Calculations on Sc$_2$Hf [C2/m] with r2SCAN meta-GGA yield a site moments (Hf) of -0.04 μB.
With r2SCAN+rVV10, we obtain for the face-centered cubic Ag(111)/tetragonal SnO$_2$(101) interface, coincidence cell 3 a shortest distance across of 2.28 Å and an interface dipole of -1.24 eV.
With r2SCAN meta-GGA, we obtain for Zr3Fe4Ge4 [Immm] a field gradient Vzz (Fe) of -4.33 ×10²¹ V/m² and a field gradient's asymmetry (Fe) of 0.09.
With Stillinger-Weber (force field), we obtain for Hg2Zn3S2Te3 [R3m] (-3% uniaxial strain along [1-100]) a volume of 26.5 Å³/atom.
With r2SCAN meta-GGA, we obtain for LaRh2SnP [P4/nmm] a permittivity at 633 nm (ε1) of 1.2 and a permittivity at 633 nm (ε2) of 14.
Calculations on RbBeScSe$_3$ [P2$_1$/m] with r2SCAN+rVV10 yield an energy above hull of 22 meV/atom, a cohesive energy of 4.39 eV/atom and a density of 4.05 g/cm³.
With HSE06 hybrid DFT, we obtain for Mg2SSe [I-42d] a calculated band gap of 3.96 eV.
With r2SCAN meta-GGA, we obtain for RbTlF$_4$ [Pbcm] a mean Bader basin volume (Rb) of 26.1 Å³, a mean Bader basin volume (Tl) of 15.5 Å³ and a mean Bader basin volume (F) of 16.7 Å³.
With r2SCAN+rVV10, we obtain for the iridium pentafluoride(100) surface [C2/c] (top layer F, then F and IrF) a surface energy of 0.15 J/m2.
With HSE06 hybrid DFT, we obtain for the $\mathrm{Ti_{i}}$ defect in baddeleyite (zirconium dioxide) a transition level above valence band (+1/0) of 4.65 eV, a transition level below conduction band (+1/0) of 0.61 eV, a transition level above valence band (0/-1) of 4.74 eV, a transition level below conduction band (0/-1) of 0.52 eV, a transition level above valence band (-1/-2) of 5.14 eV and a transition level below conduction band (-1/-2) of 0.12 eV.
Calculations on Ca$_3$MnO$_4$ [C2/m] with r2SCAN+U yield a mean electron mass of 0.78 m_e.
Calculations on CuS3Br [Pmna] with HSE06 hybrid DFT yield a calculated least direct gap of 2.71 eV and a calculated band gap with spin-orbit coupling of 2.47 eV.